crystal, symmetry, case, functional, result
Lu3Co2Zn, P4/mmm, on the lattice of Y3Co2Zn, PET-OMat-S (machine-learned potential), C44 33.72 GPa; Voigt-Reuss-Hill Poisson ratio ν_VRH 0.298; polycrystalline longitudinal sound velocity 3.046 km s⁻¹; shear sound speed (polycrystalline) 1.633 km s⁻¹; Debye temperature Θ_D from the average sound velocity 199.6 K
Ni2TiZrSi2, R3m, cell parameters taken from ZrTiPt2Si2, SevenNet-0+D3(BJ) (machine-learned potential), C44 37.08 GPa; Voigt-Reuss-Hill Poisson ratio ν_VRH 0.310; polycrystalline longitudinal sound velocity 4.970 km s⁻¹; shear sound speed (polycrystalline) 2.608 km s⁻¹; Debye temperature Θ_D from the average sound velocity 333.4 K
PbSc2RuO6, R3, -, MACE-MPA-0 (machine-learned potential), C44 45.08 GPa; Voigt-Reuss-Hill Poisson ratio ν_VRH 0.350; polycrystalline longitudinal sound velocity 5.327 km s⁻¹; shear sound speed (polycrystalline) 2.558 km s⁻¹; Debye temperature Θ_D from the average sound velocity 364.7 K
Pb7S6Se, R-3, -, PET-MAD-S 1.6 (machine-learned potential), C44 41.52 GPa; Voigt-Reuss-Hill Poisson ratio ν_VRH 0.292; polycrystalline longitudinal sound velocity 3.465 km s⁻¹; shear sound speed (polycrystalline) 1.878 km s⁻¹; Debye temperature Θ_D from the average sound velocity 207.6 K
Hf8SiC3, R-3m, -, SevenNet-l3i5 (machine-learned potential), C44 27.79 GPa; Voigt-Reuss-Hill Poisson ratio ν_VRH 0.317; polycrystalline longitudinal sound velocity 3.682 km s⁻¹; shear sound speed (polycrystalline) 1.906 km s⁻¹; Debye temperature Θ_D from the average sound velocity 240.8 K
In2Te5, I4/m, -, PET-OMAD-S (machine-learned potential), C44 14.63 GPa; maximum zone-centre vibrational frequency of the computational cell 187.8 cm-1; Voigt-Reuss-Hill Poisson ratio ν_VRH 0.214; polycrystalline longitudinal sound velocity 2.652 km s⁻¹; shear sound speed (polycrystalline) 1.599 km s⁻¹; Debye temperature Θ_D from the average sound velocity 163.9 K
NiRh2Co, I-4m2, -, SevenNet-l3i5 (machine-learned potential), C44 118.4 GPa; Voigt-Reuss-Hill Poisson ratio ν_VRH 0.376; polycrystalline longitudinal sound velocity 5.772 km s⁻¹; shear sound speed (polycrystalline) 2.575 km s⁻¹; Debye temperature Θ_D from the average sound velocity 370.6 K
Zn2Si, Fm-3m, -, GGA-PBEsol, C44 30.86 GPa; Voigt-Reuss-Hill Poisson ratio ν_VRH 0.366; polycrystalline longitudinal sound velocity 4.638 km s⁻¹; shear sound speed (polycrystalline) 2.130 km s⁻¹; Debye temperature Θ_D from the average sound velocity 281.3 K
Al2Rh, Fm-3m, -, GGA-PBEsol, C44 40.03 GPa; Voigt-Reuss-Hill Poisson ratio ν_VRH 0.369; polycrystalline longitudinal sound velocity 5.916 km s⁻¹; shear sound speed (polycrystalline) 2.696 km s⁻¹; Debye temperature Θ_D from the average sound velocity 356.0 K